Q: What does SevenNet-l3i5+D3(BJ) (machine-learned potential) give for Al2 Ge1 O6 Zn1 in R3?
A: The unit-cell volume (hexagonal axes, 30 atoms) is 277.6 Å³.

Q: What does r²SCAN give for D022 TaAl3 in I4/mmm?
A: The unit cell volume is 125.1 Å³, the number of formula units Z is 2 and the volume per atom is 15.64 Å³.

Q: What does PBEsol+D3(BJ) give for As2 Sn1 Zn1 in R3m?
A: The unit cell volume (hexagonal axes) is 289.3 Å³ and the number of atoms in the cell is 12.

Task: estimate the r²SCAN0 result for cubic perovskite BaSiO3 in Pm-3m.
Answer: cell volume V (5 atoms) 53.30 Å³

Task: estimate the PET-OMat-S (machine-learned potential) result for Bi1 Fe1 O3 in R3m.
Answer: unit cell volume (hexagonal axes) 202.5 Å³, number of atoms in the cell 15 and volume per atom 13.50 Å³

Task: estimate the r²SCAN+rVV10 result for Cs1 H4 Pt1 Rb1 in I-4m2.
Answer: unit cell volume (Z = 2) 307.1 Å³ and volume per atom 21.94 Å³

Q: What does r²SCAN give for antiperovskite Ca3SnO?
A: The unit-cell volume (5 atoms) is 112.6 Å³.

Task: estimate the r²SCAN+rVV10 result for dry ice (CO2) (remark: doubtful).
Answer: unit cell volume (Z = 4) 161.2 Å³

Task: estimate the r²SCAN+rVV10 result for Hg1 P2 Rb2 Zn1 in Imm2.
Answer: volume of the unit cell 329.3 Å³, number of formula units Z 2 and volume per atom 27.44 Å³

Q: What does HSEsol give for Ba1 Pt1 Sn1 in P-6m2?
A: The cell volume is 86.07 Å³ and the number of atoms in the cell is 3.

Q: What does r²SCAN+rVV10 give for Bi1 Ga2 Te3 in Immm?
A: The conventional cell volume (12 atoms) is 339.5 Å³ and the volume per atom is 28.29 Å³.

Q: What does r²SCAN give for Ag1 Gd1 Mg2 in I4/mmm?
A: The volume of the unit cell is 176.0 Å³ and the number of formula units Z is 2.

Task: estimate the r²SCAN result for Zr3Ru2Si4 in C2/m.
Answer: unit cell volume (18 atoms) 295.7 Å³

Task: estimate the SevenNet-0 (machine-learned potential) result for Cu1 O4 S1 in C2/c.
Answer: unit cell volume 329.9 Å³, number of formula units Z 4 and volume per atom 13.75 Å³

Q: What does r²SCAN+U give for Zn2FeRuO6 in R3?
A: The conventional cell volume (hexagonal axes) is 309.0 Å³ and the number of formula units Z is 3.

Q: What does r²SCAN give for Al1 Mn3 Zn2 in Cmmm?
A: The unit cell volume is 165.0 Å³, the number of atoms in the cell is 12 and the volume per atom is 13.75 Å³.